Simulation summary

EAM (force field) predicts that Cu₇Ag₂ (P3̄1m) (remark: without LO-TO splitting) has a highest phonon wavenumber at q = 0 (without LO–TO splitting) of 217 1/cm.
DFT-PBEsol predicts that MnCoGe (P6̄2m) has an E_f of -0.20 eV/atom.
DFT (r2SCAN) predicts that Mg₄ZrN₄ (P1̄) has an E_f of -1.11 eV/atom.
r2SCAN+rVV10+SOC gives HgPb₂Cl₄ (C2/m) an E_f of -1.03 eV/atom.
DFT (r2SCAN) predicts that Ba₈RhPtAu₂ (P2/m) has a ħω_p of 1.84 eV, an rms band velocity at the Fermi level of 3.58 ×10⁵ m/s, a product of electrical resistivity ρ and carrier mean free path λ of 55.0 ×10⁻¹⁶ Ω m², a minimum plasma frequency of 1.69 eV, a plasma frequency along the direction where it is highest of 1.93 eV and a ρλ product along the best axis of 52.3 ×10⁻¹⁶ Ω m².
r2SCAN shifted to the HSE06 gap gives alpha-ZrW₂O₈ a threshold energy for direct absorption of 10 per micrometer of 5.30 eV, a direct absorption coefficient at 589 nm of 0.00 per μm and an ideal solar cell efficiency for a 0.5 μm thick absorber with direct absorption only of 0.0 %.
DFT (r2SCAN) gives Y₂MgAu₄Zn₃ (P4̄m2) an unscreened free-carrier plasma energy ħω_p of 5.53 eV, a minimum unscreened ħω_p over polarizations of 4.44 eV, a first (lowest) plasmon energy of 10.20 eV, a −Re(ε)/Im(ε) at a wavelength of 633 nm of 1.4, a solar energy absorption of an opaque layer of 27 % and a luminous transmittance of a 10 nm thick film of 45 %.
MS-PBEl gives NaRa₂ReO₆ (Fm3̄m) a cell volume per atom of 15.4 A^3/atom.
DFT (r2SCAN) predicts that Hf9C6Sb2 (C2/m) has a cell volume per atom of 16.2 A^3/atom.
DFT (r2SCAN) predicts that La₂MnRh₄Sb₃ (P4̄m2) has a volume magnetization μ0M of 0.017 T and a spin polarisation at the Fermi level of 13 %.
DFT (r2SCAN) gives Ni₂RhSn₄ (R3̄m) an optical reflectivity R at 450 nm of 55 %, an optical reflectivity R at 550 nm of 52 %, an optical reflectivity R at 633 nm of 52 % and an optical reflectivity R at 650 nm of 51 %.
r2SCAN+rVV10 with HSE06 band edges gives Cd on the Hg site (Cd_Hg) in ordered Hg₀.₅Cd₀.₅Te (Pmn2₁) (at the allowed chemical potentials that minimize its formation energy) a defect formation energy of the 0 charge state for EF at the valence band edge of -0.01 eV.